Simulation summary

monoclinic manganese tin fluoride (Mn2SnF6) [C2/m] by r2SCAN+U -> MFA critical temperature T_c 33 K, paramagnetic Curie temperature θ_p -19 K
orthorhombic cesium technetium fluoride (CsTcF5) [Pmc21] by DFT-r2SCAN -> MFA critical temperature T_c 74 K, paramagnetic Curie temperature θ_p -77 K, energy width of the spin-wave spectrum 13 meV, fastest spin-wave speed 5.4 km/s
C9H14GdN3O10 [P-1] by r2SCAN+rVV10 -> MFA critical temperature T_c 1.5 K, paramagnetic Curie temperature θ_p 1.5 K, energy width of the spin-wave spectrum 0.22 meV